Computed values

Calculations on EuCu in Pm-3m with DFT-r2SCAN yield an ω_p of 5.00 eV, an RMS Fermi velocity of 4.65 ×10⁵ m/s, a ρ_0 × λ of 10.2 ×10⁻¹⁶ Ω m² and a transport spin polarization of -16 %.